Crystal  Symmetry  System  Functional  Remark  Result  lab value
C28H20N2O4  P-1, no. 2  -  r2SCAN+rVV10  -  E_hull 243 meV per atom; energy of cohesion 5.34 eV per atom; mass per unit volume 1.41 g cm⁻³  -
YAgTe2  Amm2  -  r2SCAN+rVV10  -  Re εr at 633 nm wavelength 9.1; imaginary dielectric function ε2(633 nm) 7.7  -
SrCO3(100) with a WC(11-20) overlayer  -  -  r2SCAN+rVV10  this method failed a lab check: work of separation  work of separation 1.20 J/m2  -
TiSnO4  Cm, no. 8  Ti self-interstitial, growth conditions giving the lowest defect formation energy  r2SCAN with HSE06 band edges  further charges may be stable  E_f(q = +4, EF = E_VBM) -8.30 eV; E_f(q = +3, EF = E_VBM) -5.57 eV  -
Ca6PdIn5  Immm, no. 71  -  r²SCAN  metallic, and in good metals electrons carry most of the heat  Pugh ratio (K/G) 2.08; longitudinal wave speed cL 3.77 km s⁻¹; transverse sound velocity 2.04 km s⁻¹; average elastic wave velocity vm 2.28 km s⁻¹; Debye temp. 226 K; minimum lattice thermal conductivity 0.48 W m⁻¹ K⁻¹  -
Ta2C on Ge(111)  -  -  r2SCAN with HSE06 band edges  this method failed its lab check  n-type Schottky barrier height 0.47 eV; p-type Schottky barrier height 0.18 eV  -
C24H20O10S2  P-1, no. 2  -  r2SCAN+rVV10  -  zz component of the S electric-field-gradient tensor in its principal axis system 1.33 ×10²¹ V/m²; sulfur electric field gradient (EFG) asymmetry parameter 0.50; absolute value of eQV_zz/h at the sulfur nucleus 2.24 MHz; S NQR frequency ν_NQR (highest line) 1.16 MHz  -
LaAgC  C2/m, no. 12  -  r²SCAN  -  ε″ (interband, 3 eV) 6.1; ε″ (interband, 5 eV) 6.1  -
Ca2Ag5  Ibam, no. 72  -  anisotropic Eliashberg theory in r2SCAN  -  superconducting transition temperature from anisotropic Eliashberg theory in r2SCAN, including any correction for spin-orbit coupling 0.0 K  -
Y2Rh4InGe3  P-4m2, no. 115  -  r²SCAN  -  shear modulus 32.1 GPa; Young's modulus 89.6 GPa; Poisson ratio 0.40; mass per unit volume 8.40 g cm⁻³; bulk modulus under hydrostatic loading 144 GPa; universal anisotropy index (5G_V/GR + KV/KR − 6) 1.2  -
MgSc3Mn2  P4/mmm, no. 123  at the lattice parameters of MgSc3Ru2  PET-OMat-S (machine-learned potential)  -  frequency of the lowest Γ-point optical mode (negative values denote imaginary frequencies) 87.46 cm-1  -
SrGeO3  P212121  -  r²SCAN  -  mean phonon frequency ⟨ω⟩ for Sr atoms 124 cm-1; mean phonon frequency ⟨ω⟩ for Ge atoms 290 cm-1; mean phonon frequency ⟨ω⟩ for O atoms 439 cm-1  -
PdAu2In  P4/mmm, no. 123  -  PBEsol  -  frequency of the lowest Γ-point optical mode (negative values denote imaginary frequencies) 74.25 cm-1; ab-plane electron-phonon resistivity at 300 K 11.20 μΩ-cm; phonon-limited resistivity along the c axis at 300 K 16.43 μΩ-cm; dimensionless electron–phonon coupling λel-ph 0.418; mean free path le of conduction electrons at 300 K 8.500 nm  -
YOF (yttrium oxide fluoride)  Pnma, no. 62  valence-band holes  HSE06 + spin-orbit coupling  -  maximum power factor divided by relaxation time at 300 K 35 ×10¹⁰ W/(m K² s); maximum power factor divided by relaxation time at 600 K 71 ×10¹⁰ W/(m K² s); maximum power factor divided by relaxation time at 900 K 90 ×10¹⁰ W/(m K² s)  -
LaRhTiO6  C2  -  r2SCAN shifted to the HSE06 gap  -  computed absorption onset relative to the band gap 0.03 eV; E_onset (direct absorption, α = 10/μm) 1.85 eV; direct optical absorption coefficient α at λ = 589 nm 16 per μm; ideal PCE at 0.5 μm absorber thickness (direct transitions only) 24.4 %  -
Sc2Co3Ni  R-3m, no. 166  -  r²SCAN  -  D(EF) 0.43 per eV per atom  -
Sn7C  Amm2, no. 38  -  HSE06  -  computed VBM–CBM gap 0.00 eV  -
BiScO4  Cmmm, no. 65  (100) facet  r²SCAN  -  surface IP 7.78 eV  -
Zn2InCr3S8  R-3m, no. 166  temp. 300 K  r²SCAN  -  cubic anharmonic force as a percentage of the harmonic force at classical thermal displacements 17; Γ_4ph as a percentage of Γ_total for heat-carrying phonons 5; coherences' conductivity κC as a percentage of total lattice thermal conductivity 2  -
Ta3FeRh2  P4/mmm, no. 123  -  PBEsol  -  frequency of the lowest Γ-point optical mode (negative values denote imaginary frequencies) 67.95 cm-1  -
wurtzite aluminium nitride  -  -  SCAN  -  cell length a 3.101 Å; length of lattice vector c 4.968 Å  a = 3.11, c = 4.98 Å (wurtzite, 300 K)
PbVO3Cl  Pnma, no. 62  -  r2SCAN+rVV10  -  Pb 6s PDOS per atom integrated over occupied states 1.9; occupied Pb 6s band center relative to the valence band maximum -5.18 eV; Pb 6p PDOS per atom integrated over occupied states 0.9; occupied Pb 6p band center relative to the valence band maximum -2.68 eV; V 3d PDOS per atom integrated over occupied states 2.9; occupied V 3d band center relative to the valence band maximum -3.56 eV  -
Co2MnS4  Fd-3m  -  r²SCAN  -  antiferromagnetic transition temperature 250 K; magnetic transition temperature (MFA) 285 K; Curie–Weiss temperature -150 K; spin-wave bandwidth 33 meV  -
Ca3HfTiO7  I4mm, no. 107  at p = 16 GPa  PBEsol  -  conduction-band effective mass 0.59 m₀  -
Eu2MgReO6  P2_1/c, no. 14  -  r²SCAN  -  ρ × λ (worst axis) 99.5 ×10⁻¹⁶ Ω m²; spin polarisation of the current 100 %  -
Tl2Pt(IO3)6  R-3, no. 148  -  r²SCAN  -  shortest I–O bond length 1.80 Å; shortest Pt–O bond length 2.00 Å; shortest Tl–O bond length 2.89 Å  -
Sc4Ir2Cu  R-3m, no. 166  -  r²SCAN  -  bulk modulus 121 GPa  -
CaMg2Rh  Pnma, no. 62  -  r²SCAN  -  plasma energy ħω_p along a 3.5 eV; ωp (E ∥ b) 4.3 eV; c-axis plasma frequency 3.5 eV  -
CsAg(NO3)2  C2/m, no. 12  -  r²SCAN  -  electron effective mass along [001] 2.1 m₀; effective electron mass in the b direction 3.6 m₀  -
NiB (nickel monoboride)  Cmcm, no. 63  sheared by +4.5% between the [100] and [010] axes  r²SCAN  -  mean nearest-neighbour distance 1.934 Å; shortest B–neighbor distance in the first coordination shell 1.783 Å; longest B bond length in the first coordination shell 1.783 Å  -
Pnma FeB(110) on P-4m2 AlInAs2(100) [zincblende (110)]  -  -  r2SCAN+rVV10  this method failed a lab check: work of separation  work of separation 1.80 J/m2  -
Ru(SO4)2  C2/m, no. 12  -  r2SCAN+rVV10  -  magnetic moment 0.00 μ_B/atom  -